Computed values

BaIrCl6 in R-3m was studied in r2SCAN+SOC, where its net spin moment equals 0.09 μB per atom.

GaC3N5 in P2/m was studied in r2SCAN+rVV10, where its net spin moment equals 0.00 μB per atom.